formula	symmetry	functional	stiffness matrix element C11 [GPa]	stiffness matrix element C12 [GPa]	stiffness matrix element C13 [GPa]	stiffness matrix element C22 [GPa]	stiffness matrix element C23 [GPa]	stiffness matrix element C33 [GPa]
Ge₄P₄Ru	P1, triclinic	r²SCAN	196	60.2	79.9	237	46.2	211